Task: estimate the PET-OMat-S (machine-learned potential) result for Sc₂AsPO₈ (#119).
Answer: unit cell volume (Z = 2) 274.1 Å³

Q: What does DFT (r2SCAN) give for Zr₂CoNi₆ (#12)?
A: The volume of the unit cell (Z = 2) is 228.4 Å³.

Q: What does DFT (r2SCAN) give for Mg₃ZnO₂S₂ (#25)?
A: The unit cell volume is 109.1 Å³ and the number of formula units Z is 1.

Task: estimate the TM result for MgCu₅ (#189).
Answer: conventional cell volume 73.28 Å³ and number of atoms in the cell 6

Task: estimate the PET-OMat-S (machine-learned potential) result for AgCu₂Ga₅ (#8).
Answer: unit-cell volume (16 atoms) 262.7 Å³

Q: What does MACE-MPA-0 (machine-learned potential) give for Li₄SiCO₆ (#5)?
A: The volume of the unit cell is 255.2 Å³ and the number of formula units Z is 2.

Task: estimate the SevenNet-0 (machine-learned potential) result for MgRhCo₂C (#123).
Answer: cell volume (5 atoms) 58.87 Å³ and volume per atom 11.77 Å³

Task: estimate the PET-OMAD-S (machine-learned potential) result for InGa₅N₆ (#157).
Answer: unit cell volume (Z = 1) 144.0 Å³

Task: estimate the DFT (r2SCAN) result for AgB₂O₄ (#122).
Answer: unit cell volume (84 atoms) 826.6 Å³

Q: What does DFT (PBEsol) give for Cd₂MgSTe₂ (#156)?
A: The volume of the conventional unit cell is 183.1 Å³ and the number of atoms in the cell is 6.

Task: estimate the DFT (PBE) result for NpRhSn (#189).
Answer: volume of the unit cell (Z = 3) 192.6 Å³

Q: What does hybrid DFT (HSE06) give for CaPbHgO₂Cl₂ (#8)?
A: The volume of the conventional unit cell (Z = 2) is 295.7 Å³ and the volume per atom is 21.12 Å³.

Task: estimate the hybrid DFT (HSE06) result for Zn₂GaAl (#12).
Answer: volume of the unit cell 129.3 Å³ and number of formula units Z 2

Q: What does revPBE give for InF₃ (#221)?
A: The volume of the unit cell is 74.79 Å³ and the number of atoms in the cell is 4.

Q: What does AM05 give for Tl₂CdZnF₆ (#225)?
A: The unit-cell volume is 626.8 Å³ and the number of atoms in the cell is 40.

Q: What does Stillinger-Weber (force field) give for CdZn₂SSe₂ (#8)?
A: The conventional cell volume (12 atoms) is 280.3 Å³ and the volume per atom is 23.36 Å³.

Q: What does PET-OMAD-S (machine-learned potential) give for CuAgAl₂Se₂Te₂ (#1)?
A: The unit cell volume (8 atoms) is 203.1 Å³.

Task: estimate the DFT (PBEsol) result for TiV2NbO8 (Immm).
Answer: unit cell volume (Z = 2) 249.9 Å³

Q: What does DFT (PBE) give for Pt₄SiGe₃ (#107)?
A: The volume of the conventional unit cell is 256.8 Å³ and the number of formula units Z is 2.

Q: What does DFT (r2SCAN) give for NaN3 (R-3m)?
A: The volume of the conventional unit cell (hexagonal axes) is 172.2 Å³ and the number of atoms in the cell is 12.

Task: estimate the MS-PBEl result for RbHS (#63).
Answer: conventional cell volume 345.4 Å³, number of formula units Z 4 and volume per atom 28.78 Å³

Q: What does DFT (PBEsol) give for ReNiZn₄Cd₂ (#123)?
A: The volume of the unit cell is 116.9 Å³ and the number of atoms in the cell is 8.

Task: estimate the PET-OMAD-S (machine-learned potential) result for RhAsS (#198).
Answer: volume of the conventional unit cell (Z = 4) 191.4 Å³ and volume per atom 15.95 Å³

Task: estimate the r2SCAN+D3(BJ) result for Mo2S2SeTe (P3m1).
Answer: unit cell volume (6 atoms) 120.6 Å³